crystal	space group	method	result
Pt3STe3Se2	R3	rVV10	volume of the conventional unit cell (hexagonal axes) 632.3 Å³; number of formula units Z 3
Na2YbMoO4(PO4)	Ibca	r²SCAN	volume of the conventional unit cell 1463 Å³; number of atoms in the cell 104
TiIrCuGa intermetallic	F-43m	MS0	volume of the conventional unit cell 220.6 Å³; number of formula units Z 4
WMo10 intermetallic	C2/m	EAM (force field)	volume of the conventional unit cell (Z = 2) 344.8 Å³
Pd3Ga2Sb2 (palladium gallium antimonide)	C2/m	PET-OMat-S (machine-learned potential)	volume of the conventional unit cell 284.0 Å³; number of formula units Z 2
Li2Nb4O11 (lithium niobium oxide)	C2/c	r²SCAN	volume of the conventional unit cell 821.4 Å³; number of atoms in the cell 68; volume per atom 12.08 Å³
K2HfO3 (potassium hafnium oxide)	Pnma	r²SCAN	volume of the conventional unit cell 422.2 Å³; number of atoms in the cell 24
Li2Si3C3	P3m1	r²SCAN	volume of the conventional unit cell (Z = 1) 96.00 Å³
HoCoGa intermetallic	Pnma	PBE	volume of the conventional unit cell (Z = 4) 211.2 Å³
BaLuTe2 (barium lutetium telluride)	P4/mmm	PBEsol	volume of the conventional unit cell 133.8 Å³; number of formula units Z 1
ZrAgCu intermetallic	I4mm	AM05	volume of the conventional unit cell 99.83 Å³; number of formula units Z 2
V2PdCu	P4/mmm	r2SCAN+SOC	volume of the conventional unit cell (4 atoms) 52.35 Å³; volume per atom 13.09 Å³